Simulation summary

Crystal; Space group; Functional; Result
KAl3SnBiSb3; No. 156; DFT (r2SCAN); "unit cell volume 294.6 Å³; number of formula units Z 1"
HfPt2S3Se3; No. 8; MACE-MPA-0+D3(BJ) (machine-learned potential); "unit cell volume (18 atoms) 375.8 Å³; volume per atom 20.88 Å³"
BeB2S4; No. 82; DFT (r2SCAN); "unit cell volume 198.0 Å³; number of atoms in the cell 14"
Ti6GeSi2; No. 189; DFT (r2SCAN); "unit cell volume 142.7 Å³; number of atoms in the cell 9"